{"formula": "ZnZrSc₂", "sg": "P4/mmm, no. 123", "case": "(1 1 0) surface, 4.5 Å thick film", "xc": "r2SCAN", "DOS near EF (about ±0.2 eV) [states/eV per atom]": 0.903}
{"formula": "chalcopyrite CuBSe2", "sg": "I-42d", "case": "Cr on B's site", "xc": "r2SCAN, against HSE06's band edges", "donor level below the CBM [eV]": 1.83, "acceptor ionization energy [eV]": 1.28, "depth ΔE of the deepest defect level from the closer of Ec and Ev [eV]": 1.11}
{"formula": "Ca6As3P", "sg": "P21/c", "xc": "r2SCAN+rVV10 shifted to the HSE06 gap", "calculated optical absorption onset relative to Eg [eV]": 0.20, "direct absorption edge (α = 10 μm⁻¹) [eV]": 2.33, "α at 589 nm (direct transitions only) [per μm]": 2.5, "ideal solar cell efficiency η (thickness L = 0.5 μm, direct absorption) [%]": 22.7}
{"formula": "HfZrO₄ (hafnium zirconate)", "sg": "P1̄, no. 2", "case": "nitrogen at the oxygen position (N_{O}), 2i site at (0.43, 0.17, 0.34)", "xc": "r2SCAN with HSE06 band edges", "remark": "further charges may be stable", "(2+/3+) charge transition level above the VBM [eV]": 1.33, "(2+/3+) charge transition level below the CBM [eV]": 4.04, "(+/2+) charge transition level above the VBM [eV]": 1.58, "(+/2+) charge transition level below the CBM [eV]": 3.80, "(0/+) charge transition level above the VBM [eV]": 1.63, "(0/+) charge transition level below the CBM [eV]": 3.75}